Simulation summary

r2SCAN run on μ-Co6Ta7 finished: lattice vibrational entropy at 50 K = 39 J/(mol K), lattice vibrational entropy at 100 K = 142 J/(mol K), lattice vibrational entropy at 200 K = 316 J/(mol K), lattice vibrational entropy at 298 K = 434 J/(mol K), lattice vibrational entropy at 600 K = 654 J/(mol K), lattice vibrational entropy at 1000 K = 818 J/(mol K)
r2SCAN run on Ag3PtY4 (Pmm2) finished: distance to the convex hull = 15 meV atom⁻¹, cohesion energy = 4.42 eV atom⁻¹, density of states at the Fermi energy = 0.68 per eV per atom, band-structure Sommerfeld coefficient γ_band = 12.80 mJ/(mol K²), mass density = 7.57 g cm⁻³, energy of formation including the spin-orbit interaction = -0.568 eV atom⁻¹
r2SCAN run on Ni2RhSr (Pmmn) finished: distance to the convex hull = 54 meV atom⁻¹, cohesion energy = 4.21 eV atom⁻¹, density of states at the Fermi energy = 0.98 per eV per atom, band-structure Sommerfeld coefficient γ_band = 9.28 mJ/(mol K²), mass density = 6.53 g cm⁻³
r2SCAN run on HfMnRhPt (I-4m2) finished: distance to the convex hull = 52 meV atom⁻¹, cohesion energy = 6.03 eV atom⁻¹, density of states at the Fermi energy = 0.44 per eV per atom, band-structure Sommerfeld coefficient γ_band = 4.16 mJ/(mol K²), mass density = 13.64 g cm⁻³, energy of formation including the spin-orbit interaction = -0.852 eV atom⁻¹
PBEsol+DMFT run on MoNb (Fd-3m) finished: Sommerfeld coefficient γ = 3.288 mJ/(mol K²) [experimental value: Nb0.5Mo0.5 (alloy, bcc, Im-3m): Sommerfeld coefficient 2.01 mJ/(mol K²)]
r2SCAN run on InNiPtSc (F-43m) finished: distance to the convex hull = 45 meV atom⁻¹, cohesion energy = 4.94 eV atom⁻¹, density of states at the Fermi energy = 0.46 per eV per atom, band-structure Sommerfeld coefficient γ_band = 4.32 mJ/(mol K²), mass density = 10.45 g cm⁻³, energy of formation including the spin-orbit interaction = -0.734 eV atom⁻¹
PBEsol+DMFT run on Co5SbTe2 (I4/mmm) finished: Sommerfeld coefficient γ = 97.20 mJ/(mol K²)
r2SCAN+rVV10 run on AsCu7 (Pmmn) finished: distance to the convex hull = 40 meV atom⁻¹, cohesion energy = 3.96 eV atom⁻¹, density of states at the Fermi energy = 0.30 per eV per atom, band-structure Sommerfeld coefficient γ_band = 5.76 mJ/(mol K²), mass density = 8.63 g cm⁻³ [experimental value: AsCu7 (algodonite, orthorhombic): density 8.6 g/cm³]